{"compound": "Y₃BiO₃", "space_group": "No. 12", "method": "HSE06 + spin-orbit coupling", "intrinsic carrier concentration ni at T = 600 K [cm^-3]": 3.2e+17, "intrinsic carrier concentration ni at T = 900 K [cm^-3]": 5e+18}